Calculated properties

When KNaPbCd$_{3}$O$_{6}$ in P3$_{1}$12, no. 151 is calculated with DFT-r2SCAN, the unit-cell volume (36 atoms) is 494.3 Å³.

We ran DFT-r2SCAN on CaHg$_{2}$ in P6/mmm, no. 191 and found that its unit cell volume is 75.60 Å³ and its number of formula units Z is 1.

When InRhPdZn in F$\bar{4}$3m, no. 216 is calculated with SCAN+rVV10, the cell volume (16 atoms) is 240.3 Å³.

When Sc$_{2}$MgGa$_{2}$ in P4/mbm, no. 127 is calculated with DFT-PBE, the unit cell volume is 201.5 Å³ and the number of formula units Z is 2.

When KLi$_{3}$Ta$_{4}$O$_{12}$ in Im$\bar{3}$, no. 204 is calculated with r2SCAN+rVV10, the cell volume is 436.8 Å³ and the number of atoms in the cell is 40.

When WFePt$_{6}$ in P4/mmm, no. 123 is calculated with DFT-HSE06, the cell volume V is 119.4 Å³, the number of formula units Z is 1 and the volume per atom is 14.93 Å³.

We ran DFT (LDA) on HfSiC$_{2}$ in P$\bar{4}$m2, no. 115 and found that its unit cell volume (Z = 1) is 51.00 Å³.

When gamma-BiB$_{3}$O$_{6}$ is calculated with DFT-r2SCAN, the volume of the unit cell is 363.2 Å³ and the number of atoms in the cell is 40.

We ran HSEsol on CaCo$_{2}$Si$_{2}$ in I4/mmm, no. 139 and found that its volume of the conventional unit cell is 142.9 Å³ and its number of formula units Z is 2.

When ZrTiO$_{4}$ in Pc, no. 7 is calculated with DFT-PBE, the unit cell volume is 134.4 Å³, the number of atoms in the cell is 12 and the volume per atom is 11.20 Å³.

We ran r2SCAN+rVV10 on Bi3Te4 in R-3m and found that its volume of the conventional unit cell (hexagonal axes) is 728.3 Å³, its number of formula units Z is 3 and its volume per atom is 34.68 Å³.

We ran r2SCAN+U on Co$_{2}$Mn$_{3}$Ti(PO$_{4}$)$_{6}$ in P1, no. 1 and found that its volume of the conventional unit cell (36 atoms) is 428.4 Å³.

When AuPd in P$\bar{6}$m2, no. 187 is calculated with PET-OMAD-S (machine-learned potential), the unit-cell volume (2 atoms) is 31.50 Å³.

We ran r2SCAN+SOC on InGa$_{2}$Al$_{3}$N$_{6}$ in P3m1, no. 156 and found that its conventional cell volume is 138.5 Å³, its number of atoms in the cell is 12 and its volume per atom is 11.54 Å³.

When Cd$_{3}$Al$_{2}$Si$_{3}$P$_{8}$ in Pc, no. 7 is calculated with r2SCAN+rVV10, the cell volume (Z = 2) is 668.2 Å³.

We ran DFT (LDA) on GeScSbTe$_{4}$ in I$\bar{4}$m2, no. 119 and found that its unit cell volume is 410.5 Å³ and its number of atoms in the cell is 14.